Calculated properties

AgIrF7 [Pnma] | HSE06 hybrid DFT | computed VBM–CBM gap 1.6 eV
SrCaCoO4 [P-1] | HSE06 hybrid DFT | computed VBM–CBM gap 3.1 eV
PtCd [P4/nmm] | HISS+SOC | computed VBM–CBM gap 0.0 eV
Ti4Ta2In3N3 [C2/c] | r2SCAN meta-GGA | computed VBM–CBM gap 0.0 eV
SrSbS4 [P-1], ε_biax = +1.5% in the (001) plane | r²SCANh | computed VBM–CBM gap 1.8 eV
AgZr2F11 [Ibam] | r2SCAN meta-GGA | computed VBM–CBM gap 1.4 eV
SrLaAu2P2 [P-3m1] | HSE06 hybrid DFT | computed VBM–CBM gap 0.0 eV
Cd5SSeTe3 [Cm] | GGA-PBEsol | computed VBM–CBM gap 0.3 eV
La3ZnCdSn2 [Imm2] | HSE06 hybrid DFT | computed VBM–CBM gap 0.0 eV
CoPS(110) surface [P21/c], film 11.3 angstroms in thickness | GGA-PBEsol | computed VBM–CBM gap 0.0 eV [lab value: bulk CoPS (pyrite-type derivative, tetragonal): band gap 0.4 eV (298 K)]
SrPbF6 [R-3], fixed BaPbF6 cell | MGGAC | computed VBM–CBM gap 4.2 eV
Na2ErYSe4 [P2/m] | HSE06 hybrid DFT (remark: 4f levels left out) | computed VBM–CBM gap 2.7 eV